Simulation summary

Formula  Space group  Method  Result
MgPt5Si  P4/mmm, #123  DFT (r2SCAN)  conventional cell volume (7 atoms) 108.2 Å³
Cs2PdO2  Immm, #71  DFT (PBE)  conventional cell volume (10 atoms) 210.4 Å³; volume per atom 21.04 Å³
Ca2TiSnO6  P4/mmm, #123  DFT (r2SCAN)  conventional cell volume 122.7 Å³; number of atoms in the cell 10
TaNbRu2  P4mm  PET-MAD-S 1.6 (machine-learned potential)  conventional cell volume 254.3 Å³; number of atoms in the cell 16; volume per atom 15.89 Å³
TlCu4Se3  P4/mmm  DFT-LDA  conventional cell volume (Z = 1) 145.1 Å³; volume per atom 18.13 Å³
Cd5Se2Te3  I-4m2, #119  Stillinger-Weber (force field)  conventional cell volume 627.4 Å³; number of formula units Z 2
RbNaS  P4/nmm  DFT (r2SCAN)  conventional cell volume 166.2 Å³; number of atoms in the cell 6
YInAl2N4  R3m, #160  DFT (PBEsol)  conventional cell volume (hexagonal axes, Z = 3) 261.1 Å³
MgZnO2  P63mc, #186  DFT (r2SCAN)  conventional cell volume 94.66 Å³; number of formula units Z 2
L12 AuPd3  Pm-3m  PET-OMAD-S (machine-learned potential)  conventional cell volume 60.49 Å³; number of atoms in the cell 4; volume per atom 15.12 Å³
Ba2YNbO6 (BYNO)  Fm-3m, #225  DFT (PBEsol)  conventional cell volume 597.6 Å³; number of formula units Z 4
CeHfO4  P-4m2  hybrid DFT (HSE06)  conventional cell volume (Z = 1) 72.12 Å³
Ti3Pt4Bi4  I-42m, #121  DFT (r2SCAN)  conventional cell volume (22 atoms) 502.3 Å³; volume per atom 22.83 Å³
MoNb4N5  P-6m2  hybrid DFT (HSE06)  conventional cell volume 105.0 Å³; number of atoms in the cell 10; volume per atom 10.50 Å³
Mn2SbNbO7  Ima2  PBE+U  conventional cell volume (44 atoms) 578.2 Å³
YSc3Si6Ge6  Cm, #8  DFT (PBEsol)  conventional cell volume (32 atoms) 563.3 Å³
half-Heusler TiNiSb  -  DFT (r2SCAN)  conventional cell volume (12 atoms) 207.5 Å³
Li3O  Fd-3m, #227  DFT (r2SCAN)  conventional cell volume 942.7 Å³; number of formula units Z 16
Co2ZnB  C2/m, #12  r2SCAN+rVV10  conventional cell volume (Z = 4) 156.8 Å³
Sc2GaSi2  P4/mbm, #127  PET-OMat-S (machine-learned potential)  conventional cell volume 176.1 Å³; number of atoms in the cell 10; volume per atom 17.61 Å³
Tb4Ga13  P4/mmm, #123  DFT (r2SCAN)  conventional cell volume (Z = 1) 326.7 Å³; volume per atom 19.22 Å³
NaB2F7  C2, #5  DFT (r2SCAN)  conventional cell volume (20 atoms) 274.6 Å³; volume per atom 13.73 Å³
BiAuPdSn  P3m1  DFT (r2SCAN)  conventional cell volume 91.82 Å³; number of atoms in the cell 4
rhombohedral CrCl3  R-3  rev-vdW-DF2  conventional cell volume (hexagonal axes, Z = 6) 523.9 Å³; volume per atom 21.83 Å³
B3AlP3As  Amm2, #38  DFT-LDA  conventional cell volume 224.1 Å³; number of atoms in the cell 16; volume per atom 14.01 Å³
MgPtPdGa  Pmmm, #47  MACE-MPA-0 (machine-learned potential)  conventional cell volume 60.94 Å³; number of formula units Z 1
Fe5RhB2O12  P21/m, #11  r2SCAN+U  conventional cell volume (Z = 2) 386.8 Å³; volume per atom 9.670 Å³
B2NP  P-6m2, #187  r2SCAN+D4  conventional cell volume 53.39 Å³; number of formula units Z 1; volume per atom 13.35 Å³
La5AgPb3  P63/mcm, #193  DFT (r2SCAN)  conventional cell volume 587.0 Å³; number of atoms in the cell 18
Ca3Sc2Os  P4/mmm, #123  SevenNet-0 (machine-learned potential)  conventional cell volume (Z = 1) 175.4 Å³; volume per atom 29.23 Å³
ZnAl2  P-3m1, #164  DFT (PBEsol)  conventional cell volume 93.51 Å³; number of formula units Z 2; volume per atom 15.58 Å³
SnGe3  P3m1  SevenNet-l3i5 (machine-learned potential)  conventional cell volume 106.5 Å³; number of atoms in the cell 4